| Formula | Symmetry | Case | Method | Result | lab value |
|---|---|---|---|---|---|
| La2 O1 S2 | Cmc21, orthorhombic | 600 K | DFT-r2SCAN | median heat-carrier speed in the most thermally conductive direction 2.1 km/s; median lifetime of heat-carrying phonons along the direction of highest thermal conductivity 2.8 ps | - |
| S3 Se1 Zn4 | P-4m2, tetragonal | - | DFT-r2SCAN | static dielectric constant κ 9 | - |
| HfMoP | P-62m | - | r2SCAN+rVV10, from the Fermi surface | ⟨ω_p⟩ 2.59 eV | - |
| Co6 Sc12 Sn1 | Im-3, cubic | - | r2SCAN+DMFT at 600 K with a fixed double counting | DMFT luminous transmittance of a 10 nm thick metallic film 19 %; paramagnetic gap from the DMFT optics calculation 0.0 eV; ∫σ_DMFT(ω)dω/∫σ_band(ω)dω for ħω below 0.5 eV 99 %; DMFT absorption coefficient at 5000 nm 21.6 per μm; reflectivity at 5000 nm (DMFT) 79 %; α_sol (flat surface, DMFT) 44.1 % | - |
| anglesite (PbSO4) | - | (001) surface plane, O termination above O and Pb | DFT-r2SCAN | E_SS − E_V (filled surface states) 0.16 eV; average surface stress (f_xx + f_yy)/2 (positive in tension) 0.8 N/m | - |
| Cd3 Co1 Ni2 | P4/mmm, tetragonal | - | DFT-HSE06 | bulk modulus B 123 GPa | - |
| Sr2IrSbN | P4/mmm | - | r2SCAN+rVV10 | unscreened Drude plasma energy 4.95 eV; minimum Drude plasma frequency over polarization directions 2.07 eV; position of the lowest plasmon resonance 12.12 eV; localized surface plasmon resonance quality factor −ε_1/ε_2 at 633 nm 0.22; solar absorptance of an opaque sample 50 % | - |
| Br1 Cl1 N1 | P-1, triclinic | - | r2SCAN+D4 | average volume per atom 28 A^3/atom | - |
| C13H19BO3 | P-1, triclinic | - | r2SCAN+rVV10 | mean atoms-in-molecules (AIM) basin volume for C 9.3 Å3; mean atoms-in-molecules (AIM) basin volume for H 6.6 Å3; mean atoms-in-molecules (AIM) basin volume for B 2.0 Å3; mean atoms-in-molecules (AIM) basin volume for O 15.1 Å3 | - |
| Cd1 S1 | R3m, rhombohedral | - | r2SCAN+rVV10 | electron effective mass 0.17 m₀ | Cd1 S1 (P63mc): electron mass = 0.21 m_e (average weighted mass) |
| As2 Se3 | R-3m, rhombohedral | - | DFT-HSE06 | theoretical minimum direct band gap 0.86 eV | As2 Se3 (phase not stated): smallest direct gap = 2.0 eV (single crystal, 300 K, optical absorption) |
| LiCrSi2O6 pyroxene | C2/c, monoclinic | - | r2SCAN+U | conduction-band effective mass at 2° from the a axis 3.8 m₀; m_e*[010] 4.7 m₀; electron effective mass at 2° from the normal to the ab plane 23 m₀ | - |